Computed values

SnGeSi4 (I-4m2) (+3% biaxial strain in the (001) plane) was studied in GFN1-xTB (tight binding), where its V/N equals 24.3 Å^3/atom.
A free-standing 2D crystal of PbBrI (No. 160) (1L) was studied in rev-vdW-DF2, where its cleavage energy Ecl equals 0.18 J/m2.